First-principles data

crystal  symmetry  system  method  directionally averaged tensile surface stress [N/m]
α-Tl(101̄0) surface  -  Tl-terminated, with Tl beneath  DFT (r2SCAN)  0.3
La2Co3  Cmce  (010) surface, ending in La over Co  DFT (r2SCAN)  0.5
calcium molybdenum oxide (Ca₃MoO₆)  R3̄, rhombohedral  (011̄2) face, CaO₂-terminated, with Ca beneath  DFT (r2SCAN)  -0.5
niobium ruthenium boride (Nb₂RuB₂)  P4/mnc, tetragonal  (100) face, Nb-terminated, with Nb and 2 B beneath  DFT (r2SCAN)  5.8
bcc Na(110) surface  -  Na-terminated, with Na beneath  DFT (r2SCAN)  0.1
zirconium chromium phosphide (ZrCrP)  Pnma, orthorhombic  (100) face, Zr-terminated, with Cr beneath  DFT (r2SCAN)  1.4
La5Sn3  P63/mcm  (10-10) surface, ending in Sn over La  DFT (r2SCAN)  1.2
Sc2Ni  Fd-3m  (111) surface, ending in half a plane of Sc over 3 Sc  DFT (r2SCAN)  1.4
MnFe₃Al₂ intermetallic  Cmmm, orthorhombic  (110) face, terminated by a half-occupied layer of Fe, with Al, Fe and Mn beneath  DFT (r2SCAN)  2.0
Sc5Rh2In4  Pbam  (010) surface, ending in half a plane of Sc over In  DFT (r2SCAN)  0.8
La₂RhIn₈ intermetallic  P4/mmm, tetragonal  (113) face, terminated by 2 In, with LaIn beneath  DFT (r2SCAN)  0.9
tantalum molybdenum carbide (Ta₂Mo₂C₃)  C2/m, monoclinic  (001) face, Mo-terminated, with C beneath  DFT (r2SCAN)  0.8
C₆H₈ClCuN₂(100) surface  C2/c, monoclinic  H₂Cl-terminated, with 2 C beneath  r2SCAN+rVV10  0.4
Pb5Zr2Ti3O15  Pmm2  (010) surface, ending in half a plane of PbO over ZrO2, PbO and TiO2  DFT (r2SCAN)  2.7
zinc chromium telluride (ZnCr₂Te₄)  Fd3̄m, cubic  (111) face, terminated by a half-occupied layer of Cr, with Zn beneath  r2SCAN+rVV10  0.0
potassium platinum oxide (K₃Pt₂O₄)  Cmcm, orthorhombic  (110) face, terminated by 2 K, with KO₂ beneath  DFT (r2SCAN)  0.3